formula & space group & system & experiment & theory & remark & conduction band minimum below the vacuum level [eV] \\
\hline
GaVO$_4$ & I$\bar{4}$, no. 82 & (1 1 2) facet, O-terminated, with GaV beneath, from the bulk band edges & - & HSE06 & - & 4.9 \\
CaMoO$_4$ & I4$_1$/amd, no. 141 & (1 1 0) facet, 5.2 Å slab & - & HSE06 & - & 3.1 \\
rock-salt MgSe & - & (2 1 0) facet, MgSe-terminated, with MgSe beneath, from the bulk band edges & - & HSE06 & - & 3.1 \\
Y$_3$WO$_7$ & C222$_1$, no. 20 & (0 0 1) facet, terminated by 2 O, with YW beneath, from the bulk band edges & - & HSE06 & - & 3.0 \\
As$_5$P & - & ultrathin sheet, isotropic in-plane strain of +1.5% & - & HSE06 & doubtful: the k-points may have missed a band edge, or a crossing of bands & 3.5 \\
NaFeO$_6$I & P312, no. 149 & (11$\bar{2}$0) facet, 7.5 Å slab & - & PBEsol & - & 6.6 \\
C$_{12}$H$_{12}$HoNaO$_{12}$ & C222$_1$, no. 20 & (1 1 0) facet, terminated by 2 H (out of H$_2$O), with O (out of H$_2$O) and H beneath, from the bulk band edges & - & HSE06 & 4f levels left out & 3.2 \\
BaYAgSe$_2$S & Cmcm, no. 63 & (0 1 1) facet, Ag-terminated, with Se beneath, from the bulk band edges & - & HSE06 & - & 3.5 \\
CsMgBi & P4/nmm & (100) surface, 10.0 Å film & - & TM & - & 2.4 \\
orthorhombic PbBr$_2$ & - & (1 0 0) facet, Br-terminated, with Br and Pb beneath, from the bulk band edges & - & r2SCAN+rVV10 & - & 3.8 \\
Bi$_2$MnTe$_4$ & R$\bar{3}$m, no. 166 & (0001) facet, Te-terminated, with Bi beneath, from the bulk band edges & - & HSE06 & - & 3.9 \\
rhombohedral Bi2Te3 & R-3m & (0001) surface, ending in Te over Bi, from the bulk band edges & Bi2Te3 (R-3m): surface electron affinity 5.2 eV & HSE06 & - & 4.4 \\
MgNb$_2$S$_4$ & Pnnm, no. 58 & (0 0 1) facet, 5.0 Å slab & - & HISS & - & 4.3 \\
Ga$_4$SnSb$_2$Se & I$\bar{4}$2m, no. 121 & (1 1 0) facet, terminated by half a plane of Ga$_2$Sb$_2$, with Ga$_2$SnSe beneath, from the bulk band edges & - & HSE06 & - & 4.3 \\
WMo$_3$Se$_4$S$_4$ & P3m1, no. 156 & (0001) facet, S-terminated, with W, S and Se beneath, from the bulk band edges & - & HSE06 & - & 4.5 \\
Cu$_2$CdGeSe$_2$S$_2$ & Fmm2, no. 42 & (0 1 0) facet, terminated by half a plane of Cu, with Se beneath, from the bulk band edges & - & HSE06 & - & 4.7 \\
CaSn$_2$O$_5$ & P$\bar{1}$, no. 2 & (0 0 1) facet, O-terminated, with Sn beneath, from the bulk band edges & - & HSE06 & - & 5.2 \\
Ca$_3$C$_3$Cl$_2$ & Cmcm, no. 63 & (1 3 0) facet, Cl-terminated, with Ca beneath, from the bulk band edges & - & r²SCAN & - & 2.0 \\
K2MoO3S & C2/m & (001) surface, ending in S over O, from the bulk band edges & - & HSE06 & - & 2.9 \\
RbNbO3 & P-1 & (01-1) surface, ending in half a plane of Rb over O, from the bulk band edges & - & HSE06 & - & 0.5 \\
Hg$_2$GeO$_4$ & Fddd, no. 70 & (0 1 0) facet, terminated by 2 O, with Hg beneath, from the bulk band edges & - & r²SCAN & - & 5.8 \\
PtSnSe & Pca2$_1$, no. 29 & (1 0 0) facet, SnSe-terminated, with 2 Pt beneath, from the bulk band edges & - & r²SCAN & - & 4.7 \\
TlSbTeO6 & P312 & (11-20) surface, 7.9 Å film & - & PBEsol & - & 5.1 \\
ThNI & - & Br$_{I}$ center in a sheet, 25% Br-doped & - & TASK & - & 2.4 \\
AgAlSe$_2$ & P4$_2$/m, no. 84 & (1 0 1) facet, 17.2 Å slab & - & HSE06 & - & 3.1 \\
LaScTeO$_6$ & P$\bar{3}$1c, no. 163 & (10$\bar{1}$2) facet, O-terminated, with 2 O beneath, from the bulk band edges & - & r²SCAN & - & 3.2 \\
MnAlSi & I4mm & (101) surface, ending in half a plane of Si over Al, from the bulk band edges & - & HSE06 & - & 2.7 \\
Tm$_2$MgSe$_4$ & Fd$\bar{3}$m, no. 227 & (1 0 0) facet, terminated by half a plane of Mg, with Tm$_2$Se$_4$ beneath, from the bulk band edges & - & HSE06 & 4f levels left out & 3.7 \\
AgFeV$_2$O$_7$ & P$\bar{1}$, no. 2 & (0 0 1) facet, O-terminated, with Ag beneath, from the bulk band edges & - & r2SCAN+U & - & 5.3 \\
NaAuSe2 & P21/c & (100) surface, 13.6 Å film & - & r²SCAN & - & 4.4 \\
Dy$_2$O$_2$(SO$_4$) & C2/c, no. 15 & (3 1 0) facet, O-terminated, with 4 O beneath, from the bulk band edges & - & HSE06 & 4f levels left out & 1.0 \\
Cs$_2$AgFeCl$_6$ & Fm$\bar{3}$m, no. 225 & (1 1 0) facet, 10.7 Å slab & - & AM05 & not the ground state & 5.4 \\